RbDyMo₂O₈ (P3̄m1) was studied in DFT-r2SCAN, where its m* of holes parallel to the (001) plane equals 3.6 m_e and its c-axis hole mass m_h,c equals 4.8 m_e.
Within DFT-r2SCAN, LaRh₂Pt₅Al₄ (I4/mmm) is found to have a B_0 of 176 GPa.